| compound | space group | system | theory | remark | result |
|---|---|---|---|---|---|
| Cs<sub>2</sub>HgCl<sub>4</sub> | Pnma | - | MS2 | from a calculation that gave no moduli | c<sub>11</sub> 29.0 GPa; c<sub>12</sub> 7.2 GPa; c<sub>13</sub> 6.3 GPa; c<sub>33</sub> 10.9 GPa; c<sub>44</sub> -1.4 GPa; c<sub>66</sub> 2.4 GPa |
| CaLaCrTaO<sub>6</sub> | Pc | - | r2SCAN+U | - | splitting between the top valence band and the next same-spin band 0.00 eV |
| TlSn<sub>2</sub>Br<sub>5</sub> | I4/mcm | - | r2SCAN+rVV10 and r2SCAN | - | conduction-band Fröhlich electron–phonon coupling constant 4.21; stabilisation energy of the electron polaron 61 meV; Frohlich coupling strength for holes 7.60; effective longitudinal optical phonon frequency 15 meV |
| glassy Fe<sub>68</sub>P<sub>23</sub>Co<sub>9</sub> | - | - | r²SCAN | a learned potential made the glass; this method failed its lab check | κ<sub>ph</sub> at room temperature 0.86 W/m·K |
| CaAl<sub>3</sub>AmO<sub>7</sub> | P2<sub>1</sub> | - | r2SCAN shifted to the HSE06 gap | - | direct-transition absorption onset at α = 1 × 10⁴ cm⁻¹ 3.44 eV; calculated absorption onset relative to the band gap 0.02 eV; direct-transition absorption onset at α = 10 × 10⁴ cm⁻¹ 5.69 eV; linear absorption coefficient (direct transitions, 589 nm) 0.00 per μm; photovoltaic efficiency limit of a 0.5 μm film from direct optical transitions 1.2 % |
| K<sub>2</sub>LiGaF<sub>6</sub> | Fm-3m | O<sub>F</sub> center | HSE | - | ε(+/0) − E<sub>v</sub> 1.67 eV; E<sub>c</sub> − ε(+/0) 7.36 eV; ε(0/−) − E<sub>v</sub> 4.60 eV; E<sub>c</sub> − ε(0/−) 4.43 eV |
| PdAuAgIn | Pmmm | - | LDA | - | DOS near E<sub>F</sub> (about ±0.2 eV) 0.412 states/eV per atom; Fermi velocity averaged over the Fermi surface 7.555 10⁵ m/s |
| Mg<sub>4</sub>CrRh<sub>5</sub> | P4/mmm | - | r²SCAN | - | formation energy -0.41 eV per atom |
| MgHg2Te3 | Cmc21 | (010) surface, ending in MgHg2Te3 over MgHg2Te3, from the bulk band edges | r2SCAN+rVV10 | - | conduction band minimum below the vacuum level 4.67 eV |
| Ag2IF·H2O | P21 | - | r2SCAN+rVV10 and r2SCAN | signs depend on the cell's orientation | e<sub>14</sub> -0.01 C m⁻²; e<sub>16</sub> 0.03 C m⁻²; e<sub>21</sub> 0.10 C m⁻²; e<sub>22</sub> 0.23 C m⁻²; e<sub>23</sub> 0.09 C m⁻²; e<sub>25</sub> 0.00 C m⁻² |
| Sc<sub>2</sub>RhSi<sub>3</sub> | P6<sub>3</sub>/mmc | - | r²SCAN | - | 3d-projected local density of states at the Fermi level per eV per scandium atom 0.41; 4d-projected local density of states at the Fermi level per eV per rhodium atom 0.28; 3p-projected local density of states at the Fermi level per eV per silicon atom 0.14 |
| TaNbPo<sub>4</sub>Te<sub>2</sub> | Amm2 | spin-orbit: if heavy | Eliashberg theory (on r2SCAN's linear response, with PBEsol's spin-orbit correction) | - | isotropic Eliashberg T<sub>c</sub> (r2SCAN, SOC-corrected where applicable) 1.1 K; superconducting transition temperature from anisotropic Eliashberg theory in r2SCAN, including any correction for spin-orbit coupling 1.2 K; r2SCAN electron-phonon coupling constant λ including any spin-orbit correction 0.53; logarithmic average phonon frequency ω<sub>log</sub> in r2SCAN, including any spin-orbit correction 9.7 meV; linear specific heat coefficient γ<sub>el</sub> (r2SCAN, incl. any SOC correction) 15.25 mJ/(mol K²); defect-free London length λ<sub>L</sub> calculated with r2SCAN, including the spin-orbit correction if any 106 nm |
| (010) HfSnO<sub>4</sub> surface | Cmmm | O-terminated, with HfSnO<sub>2</sub> beneath | r²SCAN | - | E<sub>surf</sub> 1.39 J/m^2 |
| HfV5 | P-3m1 | - | AM05 | - | DOS near E<sub>F</sub> (about ±0.2 eV) 1.556 states/eV per atom |
| BaSrZnO<sub>3</sub> | Cmcm | - | r²SCAN | - | magnitude of e²qQ/h at the Sr site 75.8 MHz; highest NQR transition frequency for Sr 12.6 MHz; EFG tensor eigenvalue V<sub>zz</sub> for Zn -3.85 ×10²¹ V/m²; EFG asymmetry parameter η at the Zn site 0.23; magnitude of e²qQ/h at the Zn site 11.4 MHz; highest NQR transition frequency for Zn 3.37 MHz |
| Ru3Zn2Si | Cmmm | - | SevenNet-l3i5 (machine-learned potential) | - | lowest optical phonon frequency at Γ (imaginary shown as negative) -44.83 1/cm |